First-principles data

Mg2RhAl3 in P63/mmc | r²SCAN+rVV10 | unit cell volume: 198.8 Å³ | number of atoms in the cell: 12 | volume per atom: 16.56 Å³
NiIrCl5 in Immm | r²SCAN+U+rVV10 | unit cell volume: 382.1 Å³ | number of atoms in the cell: 14 | volume per atom: 27.29 Å³